Computed values

Ag2NiF4 [Pbam]
functional: r²SCAN+U
bandwidth of spin-wave excitations: 2.7 meV
lowest magnon velocity: 0.17 km/s

thiospinel Ni2CoS4
functional: r²SCAN
bandwidth of spin-wave excitations: 284 meV

Co2ZnAl [Fm-3m]
functional: r²SCAN
remark: The state that began with all its spins parallel has lost its moments, and lies 17 meV per spin above this order in r2SCAN, which is far less than parallel spins do in the model. So its spins don't follow the model, and none of these values can be relied on
bandwidth of spin-wave excitations: 255 meV

CaSc5In3 [P6_3/mcm]
functional: r²SCAN
bandwidth of spin-wave excitations: 251 meV